Ba3Hf2O7 (I4/mmm)
functional: DFT-r2SCAN
frequency of the strongest Raman-active phonon: 202 cm^-1
strongest Raman peak area as % of total spectral area: 24
Raman efficiency of the strongest peak: 25 ×10⁻⁹ per cm per sr
Raman scattering efficiency dS/dΩ summed over all modes: 100 ×10⁻⁹ per cm per sr
average electronic contribution to the dielectric constant: 4.16

InGeF7 (P21)
functional: DFT-r2SCAN
frequency of the strongest Raman-active phonon: 121 cm^-1
strongest Raman peak area as % of total spectral area: 17
Raman efficiency of the strongest peak: 15 ×10⁻⁹ per cm per sr
Raman scattering efficiency dS/dΩ summed over all modes: 86 ×10⁻⁹ per cm per sr
average electronic contribution to the dielectric constant: 2.31

Cu2C5NH4SCl (Pc)
functional: DFT-r2SCAN
frequency of the strongest Raman-active phonon: 1031 cm^-1
strongest Raman peak area as % of total spectral area: 18
Raman efficiency of the strongest peak: 710 ×10⁻⁹ per cm per sr
Raman scattering efficiency dS/dΩ summed over all modes: 3900 ×10⁻⁹ per cm per sr
average electronic contribution to the dielectric constant: 4.22

ordered ZnSe0.8S0.2 (P3m1)
functional: DFT-r2SCAN
frequency of the strongest Raman-active phonon: 51 cm^-1
strongest Raman peak area as % of total spectral area: 13
Raman efficiency of the strongest peak: 8.7 ×10⁻⁹ per cm per sr
Raman scattering efficiency dS/dΩ summed over all modes: 69 ×10⁻⁹ per cm per sr
average electronic contribution to the dielectric constant: 6.12